{"formula": "BeSiP2", "sg": "I-42d, tetragonal", "case": "P-site vacancy", "xc": "r2SCAN with HSE06 band edges", "zero-phonon line (ZPL) for hole capture at q = 0 [eV]": 1.10, "dFC (hole capture, initial charge state 0) [eV]": 0.19, "average phonon energy for hole capture in charge state 0 [meV]": 40, "lower limit of the Huang-Rhys parameter for hole capture at q = 0": 4.7, "classical NMP hole-capture barrier (initial charge state 0) [eV]": 1.11, "free-to-bound emission peak (radiative hole capture, initial q = 0) [eV]": 0.91}
{"formula": "Sr2ZnO3", "sg": "Pnma, orthorhombic", "case": "Zn interstitial", "xc": "r2SCAN with HSE06 band edges", "remark": "further charges may be stable", "zero-phonon line (ZPL) for hole capture at q = +1 [eV]": 3.31, "dFC (hole capture, initial charge state +1) [eV]": 1.06, "average phonon energy for hole capture in charge state +1 [meV]": 48, "lower limit of the Huang-Rhys parameter for hole capture at q = +1": 22.1, "free-to-bound emission peak (radiative hole capture, initial q = +1) [eV]": 2.25}